* monoclinic V2CdMnO7 (space group C2): LDA+U (remark: other calculations of this phase find no net moment) magnetic moment 5.00 μB per formula unit
* monoclinic PtSr2SbO6 (space group C2/m): DFT-r2SCAN net moment per formula unit 0.00 μB